Computed values

DFT (PBEsol) gives the magnesium scandium indium carbide MgSc4InC2 (space group P-6m2) a formation enthalpy of -0.5 eV/atom.
r2SCAN meta-GGA predicts that LaSbO4 (space group P21/c) has a hole effective mass at 19° from the a* axis of 2.0 m_0, a b-axis hole effective mass of 2.4 m_0 and a hole effective mass at 19° from the c axis of 3.7 m_0.
r2SCAN with HSE06's shift gives amorphous zirconium hafnium oxide (Zr0.85Hf0.15O2) (remark: a learned potential made the glass) a computed Tauc band gap of 5.104 eV and a refractive index (633 nm) of 2.180.
r2SCAN meta-GGA gives Ge (111) contacted by YCu5 a specific interfacial energy of 0.21 J/m².
r2SCAN meta-GGA predicts that MgSc3Hf2N6 (space group C2/m) has an imaginary dielectric function ε_2 (interband only) at 3 eV of 3.8 and an imaginary dielectric function ε_2 (interband only) at 5 eV of 5.0.
r2SCAN meta-GGA gives Ti3Ir2CuGaAl2 (space group Amm2) a resistivity–mean free path product along the worst axis of 80.0 ×10⁻¹⁶ Ω m² and a spin polarisation of the current of -13 %.
DD-RSH-CAM gives antisite zinc on the sulfur sublattice (Zn(S)) in ordered Mg0.25Zn0.75S (space group I-42m) a (+1/+2) thermodynamic transition level above the valence band edge of 2.62 eV, a (+1/+2) thermodynamic transition level below the conduction band edge of 1.79 eV, a (0/+1) thermodynamic transition level above the valence band edge of 2.75 eV, a (0/+1) thermodynamic transition level below the conduction band edge of 1.66 eV, a (-1/0) thermodynamic transition level above the valence band edge of 3.78 eV and a (-1/0) thermodynamic transition level below the conduction band edge of 0.63 eV.
r2SCAN meta-GGA gives Mo substituting for W in HfWSi (space group Pnma) (12.5% Mo) a DOS near E_F (about ±0.4 eV) of 0.373 states/eV per atom.